At the r2SCAN+rVV10 level, Co3RuNi4Si4 (space group Cc) (remark: doubtful: it includes the strain energy of another functional's geometry) shows an E − E(Pm ordering) of 34.67 meV per atom.
According to BEEF-vdW, Na2MgZrSeS3 (space group P1) (remark: doubtful: it includes the strain energy of another functional's geometry) has an E − E(Pm ordering) of -3.676 meV per atom.
According to r2SCAN+D3(BJ), Bi4SeSTe4 (space group C2/m) (ordering with C2/m symmetry, 67% of pairs unlike) has an E − E(Pm ordering) of -0.018 meV per atom.